Simulation summary

formula & symmetry & method & remark & ΔH_mix relative to CuRhO₂ (R3̄m) and CuInO₂ (R3̄m) [meV atom⁻¹] \\
\hline
Cu3InRh2O6 & C2/m & WC & doubtful: it includes the strain energy of another functional's geometry & 2.754 \\